First-principles data

When TiAgAl2 (space group P4/mmm) is calculated with DFT-LDA, the unit cell volume (4 atoms) is 61.45 Å³. We ran r2SCAN meta-GGA on NdZr3Ta2 (space group P4/nmm) and found that its unit cell volume is 279.6 Å³, its number of formula units Z is 2 and its volume per atom is 23.30 Å³. When KSrHf2O6 (space group P4/mmm) is calculated with DFT (PBEsol), the unit cell volume (10 atoms) is 140.1 Å³. When PrRh3B2 (space group P6/mmm) is calculated with DFT (PBEsol), the unit cell volume is 79.62 Å³, the number of atoms in the cell is 6 and the volume per atom is 13.27 Å³.